{"formula": "monoclinic KYCoBr₆ (potassium yttrium cobalt bromide)", "sg": "C2, no. 5", "xc": "HSE06", "maximum absolute local magnetic moment on Co (atomic-sphere integration) [μ_B]": 2.70}
{"formula": "tetragonal MgCdTe₂ (magnesium cadmium telluride)", "sg": "P4̄m2, no. 115", "case": "electron trapped by its own lattice distortion", "xc": "r2SCAN+rVV10", "remark": "no self-trapped carrier was found", "polaron binding energy [eV]": 0.00}
{"formula": "Nb-Co compound Nb₂Co₇", "case": "slab cut parallel to the (001) plane, thickness ~12 Å, Ru replacing the outermost Co atoms", "xc": "HSE06", "remark": "doubtful", "WF [eV]": 4.83}
{"formula": "tetragonal MgZn₂O₃ (magnesium zinc oxide)", "sg": "I4/mmm, no. 139", "case": "under biaxial strain of -0.8% in the (001) plane", "xc": "PET-MAD-S 1.6 (machine-learned potential)", "elastic strain energy [meV atom⁻¹]": 1.097, "average in-plane normal stress (+ tensile, − compressive) [GPa]": -2.340}
{"formula": "trigonal Nb-V-W compound NbVW", "sg": "P3̄m1, no. 164", "xc": "RPA@r2SCAN", "ΔE_f [eV/atom]": -0.01}
{"formula": "orthorhombic MgCo₄B₄ (magnesium cobalt boride)", "sg": "Cmme, no. 67", "xc": "r²SCAN", "magnetic moment [μB per atom]": 0.00}
{"formula": "tetragonal Pd-Cu-Zn compound PdCuZn₂", "sg": "P4/mmm, no. 123", "xc": "RPA@r2SCAN", "ΔE_f [eV/atom]": -0.37}
{"formula": "orthorhombic TaNb₂WP₄ (tantalum niobium tungsten phosphide)", "sg": "Pmm2, no. 25", "case": "Ti_Nb defect (site 2 of 2), substitution level 1/8", "xc": "r²SCAN", "energy of substitution [eV]": -0.37}
{"formula": "glassy Ta₀.₇₁Ge₀.₀₅Te₀.₂₄O₂.₃₅₅", "xc": "r2SCAN+rVV10", "remark": "a learned potential made the glass", "dens. [g cm⁻³]": 6.855, "Young's modulus of elasticity [GPa]": 79.087, "average cation CN": 5.309, "bond length averaged over all bonds [Å]": 1.954, "formation energy E_f [eV/atom]": -2.536}
{"formula": "monoclinic Ir₃Si₅ (iridium silicide)", "sg": "P2₁/c, no. 14", "case": "In_Si defect, Wyckoff 4e, x = 0.45, y = 0.22, z = 0.31", "xc": "HSE06", "charge-state transition level (0/-) referenced to the VBM [eV]": 0.01, "charge-state transition level (0/-) under the CBM [eV]": 1.49}
{"formula": "trigonal Sc₄In₂O₉ (scandium indium oxide)", "sg": "P3̄c1, no. 165", "xc": "r²SCAN", "bulk modulus B_0 [GPa]": 185}
{"formula": "BeHg3S4", "sg": "I-42m", "xc": "PBEsol", "softest optical mode frequency at q = 0 (negative if unstable) [cm⁻¹]": 29.64}
{"formula": "trigonal Cs₂PbAs₂S₆", "sg": "P3̄m1, no. 164", "xc": "r2SCAN+rVV10", "5p-projected electron count per Cs site in the occupied bands": 6.0, "occupied Cs 5p band center relative to the Fermi level [eV]": -7.67, "6s-projected electron count per Pb site in the occupied bands": 1.5, "occupied Pb 6s band center relative to the Fermi level [eV]": -8.32, "6p-projected electron count per Pb site in the occupied bands": 1.8, "4s-projected electron count per As site in the occupied bands": 1.7}
{"formula": "monoclinic AgMoCl₄ (silver molybdenum chloride)", "sg": "C2/c, no. 15", "xc": "r2SCAN+U+rVV10", "effective hole mass along a direction 20° from the a axis [m₀]": 2.3, "m*_h,b [m₀]": 3.9, "m_h* (20° from c*) [m₀]": 14}
{"formula": "cubic Co-Ag compound CoAg₇", "sg": "Fm3̄m, no. 225", "xc": "PBEsol", "remark": "not the ground state", "bulk modulus B_0 [GPa]": 122}
{"formula": "monoclinic Y-Ni-Ir compound Y₃NiIr", "sg": "C2/m, no. 12", "xc": "r²SCAN", "average net Bader charge per Y atom [e]": 1.35, "average net Bader charge per Ni atom [e]": -1.46, "average net Bader charge per Ir atom [e]": -2.59}
{"formula": "trigonal Cd₃Hg₂ZnS₆ (cadmium mercury zinc sulfide)", "sg": "P3m1, no. 156", "xc": "LDA", "theoretical E_g [eV]": 0.23}
{"formula": "Cs2PtO2", "sg": "I4/mmm", "xc": "r2SCAN+rVV10 shifted to the HSE06 gap", "long-wavelength refractive index": 1.94, "high-frequency dielectric constant": 3.75, "n at 589 nm": 2.01, "birefringence in the long-wavelength limit": 0.354, "birefringence at 589 nm": 0.429, "Abbe number": 15}
{"formula": "rhombohedral NaLi₂RhF₆ (sodium lithium rhodium fluoride)", "sg": "R3, no. 146", "xc": "r2SCAN shifted to the HSE06 gap", "long-wavelength refractive index": 1.53, "high-frequency dielectric constant": 2.33, "n at 589 nm": 1.54, "birefringence in the long-wavelength limit": 0.006, "birefringence at 589 nm": 0.006, "Abbe number": 56}
{"formula": "Cs2Li2PaSe4", "sg": "C2/m", "xc": "r2SCAN+rVV10", "volume [A^3/atom]": 29.4}
{"formula": "I41/amd LuPO4(100) on Fd-3m Ge(111)", "xc": "r2SCAN+rVV10", "ideal work of separation (W_sep) [J/m2]": 0.750, "shortest distance across the interface [Å]": 2.02, "interface dipole Δ [eV]": -0.554}
{"formula": "ScNiPdPt", "sg": "Pmmm", "xc": "r²SCAN", "theoretical E_g [eV]": 0.00}
{"formula": "hexagonal Ti₄AgC₃ (titanium silver carbide)", "sg": "P6₃/mmc, no. 194", "xc": "r²SCAN", "worst-axis ρ_0λ [×10⁻¹⁶ Ω m²]": 20.4, "spin polarization of the current [%]": 2}
{"formula": "monoclinic Hf₂Al₃Ge₂ (hafnium aluminum germanide)", "sg": "C2/m, no. 12", "xc": "r²SCAN", "⟨V_Bader⟩(Hf) [Å3]": 15.7, "⟨V_Bader⟩(Al) [Å3]": 14.4, "⟨V_Bader⟩(Ge) [Å3]": 22.9}